Task: estimate the r2SCAN result for Ga₄Mg₈Sr (I4/mmm).
Answer: cell volume V (26 atoms) 554.8 Å³ and volume per atom 21.34 Å³

Task: estimate the PBEsol result for In₅P₃AsSb (R3m).
Answer: cell volume V (hexagonal axes) 830.2 Å³, number of formula units Z 3 and volume per atom 27.67 Å³

Task: estimate the r2SCAN result for MnHgCs₂Cl₆ (P4/mmm).
Answer: cell volume V (10 atoms) 282.9 Å³

Q: What does PBE0 give for BaS₄O₁₃ (C2/c)?
A: The cell volume V (Z = 4) is 1107 Å³.

Q: What does MACE-MPA-0 (machine-learned potential) give for GaAgAu₂ (R-3m)?
A: The cell volume V (hexagonal axes) is 215.8 Å³ and the number of formula units Z is 3.

Task: estimate the r2SCAN result for YIrIn4 (Cmcm).
Answer: cell volume V (24 atoms) 548.4 Å³

Task: estimate the MACE-MPA-0 (machine-learned potential) result for LaZrPt2Ge2 (P-3m1).
Answer: cell volume V 123.5 Å³ and number of atoms in the cell 6

Task: estimate the PET-OMAD-S (machine-learned potential) result for GaCdPt (F-43m).
Answer: cell volume V (12 atoms) 233.1 Å³